Calculated properties

Q: What does r2SCAN+U give for tetragonal Cr₂VO₆ in No. 136?
A: The spontaneous magnetization is 0.67 T and the electron spin polarisation at εF is 100 %.

Task: estimate the r2SCAN+U result for an orthorhombic MnVO₄(112) slab in No. 74 (half a plane of O termination above half a plane of Mn, half a plane of O and O).
Answer: perpendicular relaxation of the outermost oxygen atoms away from the slab's central plane -0.01 Å

Task: estimate the r2SCAN result for rhombohedral In₅Ga₂As₃P₄ in No. 160.
Answer: formation energy per atom -0.38 eV atom⁻¹

Task: estimate the r2SCAN result for tetragonal Zr₂MnAu in No. 123.
Answer: DOS at EF with SOC 0.62 per eV per atom

Q: What does r2SCAN give for orthorhombic CaCu₂In in No. 51?
A: The unscreened plasma frequency is 5.30 eV, the Fermi-surface rms average of vF is 7.28 ×10⁵ m/s, the figure of merit ρ0λ is 13.7 ×10⁻¹⁶ Ω m², the ωp,min is 4.67 eV, the largest principal plasma frequency is 6.25 eV and the ρ0λ along the best axis is 9.95 ×10⁻¹⁶ Ω m².

Q: What does r2SCAN+rVV10 give for tetragonal Ba₂IrNSe in No. 123?
A: The volume-specific absorption cross-section σ_abs/V of a small sphere in H₂O (400–700 nm) is 23 μm²/μm³ and the volume-specific absorption cross-section σ_abs/V of a small sphere in H₂O (700–1350 nm) is 2.5 μm²/μm³.

Task: estimate the r2SCAN+rVV10 result for I4/mmm In(101) on Cmcm KCuO2(010).
Answer: shortest distance across the interface 2.21 Å and dipole potential step across the interface 1.94 eV

Task: estimate the r2SCAN+rVV10 result for orthorhombic Fr₂Pt₃Te₄ in No. 69.
Answer: electric field gradient Vzz at Fr 12.4 ×10²¹ V/m², quadrupole asymmetry parameter for francium 0.86, electric field gradient Vzz at Te -7.37 ×10²¹ V/m² and quadrupole asymmetry parameter for tellurium 0.15

Task: estimate the r2SCAN result for monoclinic Rb₄ThO₄ in No. 12.
Answer: average Bader charge of Rb 0.78 e, average Bader charge of Th 2.62 e and average Bader charge of O -1.44 e

Q: What does r2SCAN give for monoclinic PbBeGeO₄ in No. 8?
A: The electric field gradient Vzz at Pb is -22.9 ×10²¹ V/m², the quadrupole asymmetry parameter for lead is 0.24, the electric field gradient Vzz at Be is -0.125 ×10²¹ V/m², the quadrupole asymmetry parameter for beryllium is 0.77, the magnitude of CQ(Be) is 0.159 MHz and the Be NQR frequency ν_NQR (highest line) is 0.087 MHz.

Task: estimate the r2SCAN+rVV10 shifted to the HSE06 gap result for triclinic C₅H₅N₅O₂ in No. 2.
Answer: theoretical offset of the absorption onset above the band gap 0.04 eV, optical absorption edge at 10 μm⁻¹ (direct transitions only) 2.59 eV, 589 nm absorption coefficient due to k-conserving transitions 0.00 per μm and theoretical maximum power conversion efficiency of a 0.5 μm thick solar cell from direct absorption 12.4 %

Q: What does r2SCAN give for MgZrNi2 in Fm-3m?
A: The volume is 15.0 Å3/atom.